## La12GeSi6 (space group Im-3)
r2SCAN results
interstitial electron count per f.u.: 0.56

## Ca6P2N (space group P21/c)
r²SCAN+rVV10 results
interstitial electron count per f.u.: 0.93

## Ni₂Y₇Se₂ (space group Imm2, No. 44)
r2SCAN results
interstitial electron count per f.u.: 0.20

## BiCo₆Y₁₂ (space group Im3̄, No. 204)
r2SCAN results
interstitial electron count per f.u.: 1.43

## In₂Sr₆N (space group Fm3̄m, No. 225)
r2SCAN results
interstitial electron count per f.u.: 0.48

## AgBa₆P₂ (space group P3̄1m, No. 162)
r²SCAN+rVV10 results
interstitial electron count per f.u.: 0.43

## Y₃La (space group R3̄m, No. 166)
r2SCAN results
interstitial electron count per f.u.: 0.06